1. K₂Ba₂V₃F₁₂ [P3]: r²SCAN+rVV10 energy of formation -3.4 eV/atom
2. Li₄MgNiSn₂ [Pmm2]: r²SCAN shear modulus 35 GPa, Young's modulus 83 GPa
3. B-segregated Σ3(112) GB in V: VASP (PBEsol) boundary energy -0.062 J/m², segregation energy -0.294 eV per solute, segregation energy of the least bound solute -0.294 eV, boundary expansion 0.410 Å
4. K₂NiI₆ [P4/mnc]: r²SCAN+rVV10 density 4.70 g/cm³, energy above competing phases 80 meV/atom, cohesive energy 2.51 eV/atom
5. ZrNi2Si2 [I4/mmm]: PET-OMAD-S (machine-learned potential) (remark: without LO-TO splitting) top optical phonon 492 cm-1
6. MnFe₄F₁₅ [C2]: r²SCAN+U density 3.68 g/cm³, energy above competing phases 4 meV/atom
7. NaTlO₂ [R-3m]: r²SCAN Fröhlich coupling α of the electrons 1.10, binding of the electrons' large polaron 62.8 meV, Fröhlich coupling α of the holes 3.29, binding of the holes' large polaron 193.0 meV, mean energy of the longitudinal polar phonons 56 meV
8. LiTa2O5 [Pnma]: optB88-vdW (remark: doubtful: it includes the strain energy of another functional's geometry) energy of formation -2.9 eV/atom
9. Ir2ReO6 [P42/mnm]: r²SCAN volume 11 Å³/atom
10. ordered Ga₀.₅Al₀.₅As [P3m1], at a pressure of 4 GPa: GGA-PBEsol lowest optical phonon at the zone centre (negative if imaginary) 52.82 cm⁻¹, mean lattice thermal conductivity at 300 K 30.24 W/(m K), lattice thermal conductivity across the c axis at 300 K 32.44 W/(m K), mean lattice thermal conductivity at 300 K with a single isotope of each element 30.62 W/(m K); vs experiment: Ga0.5Al0.5As (alloy, F-43m) at ambient pressure: thermal conductivity = 11 W/(m K) (alloy)
11. GePbCSn [P3m1]: PET-OMAD-S (machine-learned potential) elastic constant C11 107.3 GPa, elastic constant C12 46.47 GPa, elastic constant C13 47.50 GPa, elastic constant C33 77.15 GPa, elastic constant C44 -0.93 GPa
12. RbRuO₂ [I-42d]: r²SCAN largest atomic moment 1.26 μB, magnetisation 0.00 T, size of the spin polarisation at Fermi level 0.0 %, lead of parallel spins over the best other order -100 meV per magnetic atom
13. ZrTiSe₄S₂ [Pm]: HSE calculated least direct gap 0.87 eV
14. FeW₄N₆ [P-3m1]: r²SCAN density 12.54 g/cm³, energy above competing phases 207 meV/atom, cohesive energy 6.24 eV/atom, states at Fermi level 0.31 per eV per atom
15. Ga5AlAs6 [P1], neutral Al-on-Ga antisite (site 3 of 5), 24-atom cell: HSE06@PBE calculated widest gap near the Fermi level 1.476 eV, calculated gap between filled and empty levels 1.476 eV
16. GaTeBr₃Cl₄ [P3]: r²SCAN+D4 volume 37 Å³/atom
17. AgGaSn [R3m]: GGA-PBE density of states within about 0.2 eV of the Fermi level 0.397 states/eV per atom, mean Fermi velocity 10.05 10⁵ m/s
18. L12 FePd₃: r²SCAN density 10.83 g/cm³, cohesive energy 4.40 eV/atom, states at Fermi level 0.46 per eV per atom
19. LiPdCuH₂ [R3m]: r²SCAN volume 10 Å³/atom
20. D022 TiAl3 [I4/mmm], +2% uniaxial strain along [110]: GGA-PBEsol phonon-limited resistivity at 300 K 11 μΩ cm; vs experiment: TiAl3 (I4/mmm): resistivity = 20 μΩ cm (film, approximate value)
21. NiAs-type SnCu, at a pressure of 6 GPa: PBEsol+SOC density of states within about 0.2 eV of the Fermi level 0.290 states/eV per atom, mean Fermi velocity 11.38 10⁵ m/s
22. Al₃PN₂ [Cmc2₁]: GGA-PBEsol bulk modulus 152 GPa
23. TiZn [Fd-3m]: r²SCAN largest atomic moment 1.50 μB, magnetisation 0.72 T, size of the spin polarisation at Fermi level 58 %, lead of parallel spins over the best other order 174 meV per magnetic atom
24. FeOI [Pmmn]: r²SCAN+rVV10 net moment 0.0 μB/atom
25. Rb₃Cu₄O₈ [P-1]: r²SCAN density 4.23 g/cm³, energy above competing phases 33 meV/atom, cohesive energy 3.69 eV/atom, states at Fermi level 0.47 per eV per atom
26. ordered Ga₀.₅Al₀.₅N [P4/mmm]: PW91 lowest optical phonon at the zone centre (negative if imaginary) 228.3 cm⁻¹
27. LiLa2ScS5 [Cmc21]: GGA-PBE energy of formation -2.0 eV/atom
28. RhCuAl [F-43m]: r²SCAN lowest optical phonon at the zone centre (negative if imaginary) 190.6 cm⁻¹, electron-phonon coupling constant λ 0.633, electrons' mean free path at 300 K 5.214 nm
29. K₂Au [Fm-3m], wavelength: 633, thickness: 10: PBE, from the optical spectrum plasma energy of the free electrons 2.36 eV
30. thallium bismuth sulfide [R-3m]: r²SCAN+rVV10, averaged at 300 K mean hole mass 0.25 mₑ
31. TaNb2MoS8 [Cm]: r²SCAN+rVV10 density 5.19 g/cm³, energy above competing phases 11 meV/atom, cohesive energy 5.53 eV/atom, states at Fermi level 0.14 per eV per atom
32. tantalum disulfide [P6₃mc]: rev-vdW-DF2 calculated band gap 0.0 eV